Simulation summary

formula; theory; N 1s shift [eV]; Si 2p shift of the right atom [eV]
Si–O–Si(NH) dimer terminated by H3C (left) and Br (right) and strained by −1%; VASP (PBE, initial state); -0.11; 1.04